According to DFT-r2SCAN, SrGaSnH (#156) has a Sn 5p orbital occupancy per atom of 3.3, a DOS-weighted average of E − E_VBM over occupied Sn 5p states of -2.14 eV, a H 1s orbital occupancy per atom of 1.3 and a DOS-weighted average of E − E_VBM over occupied H 1s states of -5.05 eV.
At the r2SCAN+rVV10 level, NpSbTe4 (#12) shows a Te 5s orbital occupancy per atom of 1.8, an occupied Te 5s band center relative to the Fermi level of -10.33 eV, a Te 5p orbital occupancy per atom of 4.2 and an occupied Te 5p band center relative to the Fermi level of -1.82 eV.
At the DFT-r2SCAN level, Ti2PdAu6 (#12) shows a Ti 3d orbital occupancy per atom of 2.8, an occupied Ti 3d band center relative to the Fermi level of -2.16 eV, a Pd 4d orbital occupancy per atom of 9.4, an occupied Pd 4d band center relative to the Fermi level of -3.19 eV, an Au 5d orbital occupancy per atom of 9.7 and an occupied Au 5d band center relative to the Fermi level of -4.92 eV.
At the r2SCAN+rVV10 level, Cs3Rb2KAs2 (#156) shows an As 4s orbital occupancy per atom of 1.8, a DOS-weighted average of E − E_VBM over occupied As 4s states of -8.40 eV, an As 4p orbital occupancy per atom of 4.8 and a DOS-weighted average of E − E_VBM over occupied As 4p states of -0.42 eV.
According to DFT-r2SCAN, Y8InAl2 (#71) has an Al 3p orbital occupancy per atom of 2.5 and an occupied Al 3p band center relative to the Fermi level of -1.66 eV.
According to r2SCAN+rVV10, 2H-chromium disulfide has a Cr 3d orbital occupancy per atom of 5.0, a DOS-weighted average of E − E_VBM over occupied Cr 3d states of -2.36 eV, a S 3p orbital occupancy per atom of 4.3 and a DOS-weighted average of E − E_VBM over occupied S 3p states of -3.12 eV.
At the DFT-r2SCAN level, ScMgPd2Ga2 (#164) shows a Sc 3d orbital occupancy per atom of 1.8, an occupied Sc 3d band center relative to the Fermi level of -2.07 eV, a Pd 4d orbital occupancy per atom of 9.3, an occupied Pd 4d band center relative to the Fermi level of -3.53 eV, a Ga 4s orbital occupancy per atom of 1.3 and an occupied Ga 4s band center relative to the Fermi level of -6.66 eV.
At the DFT-r2SCAN level, CrAl4 (I4/m) shows a Cr 3d orbital occupancy per atom of 5.3, an occupied Cr 3d band center relative to the Fermi level of -1.89 eV, an Al 3p orbital occupancy per atom of 2.2 and an occupied Al 3p band center relative to the Fermi level of -4.23 eV.
At the DFT-r2SCAN level, NiSnAs (#14) shows an As 4s orbital occupancy per atom of 1.7, an occupied As 4s band center relative to the Fermi level of -11.19 eV, an As 4p orbital occupancy per atom of 3.6 and an occupied As 4p band center relative to the Fermi level of -3.59 eV.
According to DFT-r2SCAN, Sc4CoRh2Au (#166) has an Au 5d orbital occupancy per atom of 9.5 and an occupied Au 5d band center relative to the Fermi level of -5.59 eV.